[r2SCAN+rVV10] Ag5NOPSb (P-1, #2): cell volume (36 atoms) = 613.8 Å³
[r²SCAN] Ta2ZnZr (P4mm, #99): conventional cell volume = 146.2 Å³, number of atoms in the cell = 8
[r²SCAN] S3SeZn4 (Amm2, #38): volume of the conventional unit cell = 341.8 Å³, number of atoms in the cell = 16
[r2SCAN+rVV10] O4SiSn (P2_1, #4): conventional cell volume = 278.6 Å³, number of formula units Z = 4, volume per atom = 11.61 Å³
[r²SCAN] BiCmS3 (Pnma, #62): unit cell volume (20 atoms) = 486.6 Å³
[Stillinger-Weber (force field)] Cd6Se3Te4Zn (R3m, #160): cell volume (hexagonal axes) = 1277 Å³, number of formula units Z = 3, volume per atom = 30.40 Å³
[HSE06] Fe6Ni3SiGe2 (Imm2): volume of the conventional unit cell (Z = 2) = 282.7 Å³, volume per atom = 11.78 Å³
[r²SCAN] CGe6Ti10 (P-31m, #162): conventional cell volume (17 atoms) = 256.2 Å³
[PBEsol] Pb2S2SeSn (I4/mmm, #139): unit-cell volume = 310.3 Å³, number of formula units Z = 2
[MS-PBEl] ZrTaAs2 (P-6m2): unit cell volume (Z = 2) = 152.0 Å³, volume per atom = 19.00 Å³
[PBEsol] GaNb2Si (P6_3/mmc, #194): cell volume (Z = 2) = 138.0 Å³
[MACE-MPA-0+D3(BJ) (machine-learned potential)] BiKO6Ti2 (P4mm, #99): volume of the unit cell (Z = 1) = 124.9 Å³
[LDA] CdHg5Se6 (C2, #5) (remark: doubtful: it relaxed to a cell whose proportions differ from the given one's by over 8%): unit cell volume (24 atoms) = 565.5 Å³
[PW91] Al2B2Se7Sr (R32, #155): volume of the unit cell (hexagonal axes, Z = 3) = 1148 Å³
[r²SCAN] BeS3V (Cmc2_1, #36): cell volume = 464.8 Å³, number of formula units Z = 4
[rVV10] HfSe2Te2Ti (Cm, #8): unit cell volume = 325.6 Å³, number of formula units Z = 2
[r2SCAN+D3(BJ)] Se2Ta (Cmce, #64): conventional cell volume (24 atoms) = 533.1 Å³, volume per atom = 22.21 Å³
[rVV10] CsCl-type AgSc: unit cell volume = 40.82 Å³, number of atoms in the cell = 2
[PET-MAD-S 1.6+D3(BJ) (machine-learned potential)] Bi2S3Sb2Se3 (Pm, #6): unit cell volume (10 atoms) = 264.1 Å³
[PBE+U] CrCu3F7 (C2/c, #15): unit-cell volume = 616.4 Å³, number of formula units Z = 4
[PBEsol] InMgP2Rb (P-4m2, #115): volume of the conventional unit cell (5 atoms) = 150.8 Å³, volume per atom = 30.16 Å³
[PBE] Fe2MoO6 (I4/mmm): unit cell volume (Z = 4) = 1065 Å³, volume per atom = 29.57 Å³
[r²SCAN] AlCr2N4Ti (P3m1, #156): volume of the conventional unit cell (80 atoms) = 755.2 Å³, volume per atom = 9.440 Å³
[r²SCAN] B8La2O15 (P2/c, #13): unit-cell volume = 434.5 Å³, number of formula units Z = 2, volume per atom = 8.690 Å³
[PBEsol] Cd2STe (P3m1, #156): cell volume = 117.2 Å³, number of atoms in the cell = 4, volume per atom = 29.30 Å³
[r²SCAN] Al2CrSe4 (I-4): volume of the unit cell (14 atoms) = 355.0 Å³
[LDA] CoPd3 (P4/nmm, #129): volume of the conventional unit cell = 105.6 Å³, number of atoms in the cell = 8, volume per atom = 13.20 Å³
[HISS] Ga3InP2Sb2 (R3m, #160): unit cell volume (hexagonal axes, 24 atoms) = 608.0 Å³, volume per atom = 25.33 Å³
[r2SCAN+rVV10] KUSe2Cl (P21/m): unit cell volume = 314.9 Å³, number of formula units Z = 2, volume per atom = 31.49 Å³
[PBEsol] Ba3O9Ta2Ti (P-3m1, #164): conventional cell volume = 198.2 Å³, number of formula units Z = 1
[HSE06+D3] CuTe2Y (P6_3mc, #186): conventional cell volume = 215.6 Å³, number of atoms in the cell = 8
[LDA] B2 RhAl (Pm-3m): unit cell volume (2 atoms) = 25.81 Å³